Computed values

[r2SCAN] Mg3N2 in Ia-3, at 300 K: median heat-carrier MFP = 69 nm, median heat-carrier speed = 5.2 km s⁻¹, median lifetime of heat-carrying phonons = 12 ps
[r2SCAN+U] LiNi2P3O10 in P21/m, at 300 K: median heat-carrier MFP = 40 nm, median heat-carrier speed = 3.9 km s⁻¹, median lifetime of heat-carrying phonons = 9.0 ps
[r2SCAN] Sr3CoON2 in P4/mmm, at 300 K: median heat-carrier MFP = 23 nm, median heat-carrier speed = 2.7 km s⁻¹, median lifetime of heat-carrying phonons = 8.2 ps
[r2SCAN] IrP₂O₇ in P1̄, 600 K: median heat-carrier MFP = 19 nm, median heat-carrier speed = 3.2 km s⁻¹, median lifetime of heat-carrying phonons = 5.3 ps
[r2SCAN+rVV10] HfSeS in P2₁/m, 600 K: median heat-carrier MFP = 30 nm, median heat-carrier speed = 2.7 km s⁻¹, median lifetime of heat-carrying phonons = 11 ps